Simulation summary

- GeBi4S7 (Cm), neutral Ge-on-S antisite (site 5 of 7), 36-atom cell, from the pure elements: PET-OMat-S (machine-learned potential) (remark: doubtful: it includes the strain energy of another functional's geometry) E_form 2.0 eV
- Au2CuIn (Fm-3m, No. 225): r2SCAN volume per atom 17 Å3/atom
- BrCl7Sc3 (Cm, No. 8): r²SCAN+rVV10 Sc 3d PDOS at EF (states/eV/Sc atom) 1.35, Br 4p PDOS at EF (states/eV/Br atom) 0.065, Cl 3p PDOS at EF (states/eV/Cl atom) 0.044
- Ba2LiAuAs2 (P-6m2), -2% biaxial strain in the (10-10) plane: HISS+SOC strain energy Es 7.406 meV atom⁻¹, average in-plane stress (tensile positive) -2.283 GPa
- AlGaZn2 (P4/mmm, No. 123): r2SCAN C_abs/V of a small sphere in water (400–700 nm) 3.8 μm²/μm³, C_abs/V of a small sphere in water (700–1350 nm) 1.3 μm²/μm³
- Cl2I4K2Ti (C2/m, No. 12): HSE06 theoretical VBM–CBM gap 1.7 eV
- ScY2Zn (P4mm, No. 99): r2SCAN volume per atom 26 Å3/atom
- RbAuF6 (R-3m): optB88-vdW volume per atom 16 Å3/atom
- AlAuCaZn2 (Imm2, No. 44): r2SCAN heat of formation -0.5 eV per atom
- CoFeRh (I4mm, No. 107): r2SCAN interband imaginary permittivity ε″ at 0.5 eV 17, interband imaginary permittivity ε″ at 0.75 eV 30, interband imaginary permittivity ε″ at 1 eV 37, interband imaginary permittivity ε″ at 1.25 eV 37, interband imaginary permittivity ε″ at 1.5 eV 34, interband imaginary permittivity ε″ at 2 eV 24
- CCuIrSr2 (P4/mmm, No. 123): r2SCAN bulk elastic modulus 70 GPa
- LiAuO2 (C2/m): r2SCAN heat of formation -1.0 eV per atom
- Cl3Mn8O10 (P1, No. 1): r²SCAN+U average Bader charge of Mn 1.77 e, average Bader charge of O -1.19 e, average Bader charge of Cl -0.75 e
- Mo3W (P4/mmm, No. 123): r2SCAN W 5d PDOS at EF (states/eV/W atom) 0.32, Mo 4d PDOS at EF (states/eV/Mo atom) 0.48
- SrPt3Rh4O12 (Im-3): HSE06 theoretical bandgap Eg for a single spin orientation 0.37 eV
- CrMn2Co (Fm-3m): r2SCAN Cr 3d PDOS at EF (states/eV/Cr atom) 0.35, Mn 3d PDOS at EF (states/eV/Mn atom) 0.17, Co 3d PDOS at EF (states/eV/Co atom) 0.17